| Crystal | Space group | Functional | Result |
|---|---|---|---|
| Pb3Zn3Te5Se | No. 8 | r²SCAN+rVV10 | unit cell volume 794.8 Å³; number of formula units Z 2; volume per atom 33.12 Å³ |
| Eu(OH)Cl·2H2O | No. 4 | r²SCAN+rVV10 | unit-cell volume (Z = 2) 230.4 Å³; volume per atom 11.52 Å³ |
| HfNi5P | No. 123 | r2SCAN | volume of the conventional unit cell (Z = 1) 85.75 Å³; volume per atom 12.25 Å³ |
| AlPO4-31 | No. 148 | HSE06 | cell volume V (hexagonal axes) 1946 Å³; number of atoms in the cell 108 |
| Ca2Sc2Pb2O | No. 139 | r2SCAN | conventional cell volume 328.6 Å³; number of atoms in the cell 14 |
| SiP | No. 166 | r²SCAN+rVV10 | cell volume (hexagonal axes, Z = 6) 244.8 Å³ |
| CaGa3 | No. 221 | PBEsol+D3(BJ) | cell volume 73.39 Å³; number of formula units Z 1; volume per atom 18.35 Å³ |
| LiHfPd2 | No. 225 | PBEsol | unit cell volume (16 atoms) 249.4 Å³ |
| KLuO2 | No. 166 | r²SCAN+rVV10 | cell volume V (hexagonal axes) 181.1 Å³; number of formula units Z 3 |
| BaSrCa2Pt | No. 123 | r2SCAN | unit cell volume (Z = 1) 207.1 Å³; volume per atom 41.42 Å³ |
| ZnLa2PbO6 | No. 148 | r2SCAN | conventional cell volume (hexagonal axes) 412.3 Å³; number of atoms in the cell 30 |
| Ti2VC2 | C2/m | PET-OMAD-S (machine-learned potential) | unit cell volume (20 atoms) 224.9 Å³; volume per atom 11.24 Å³ |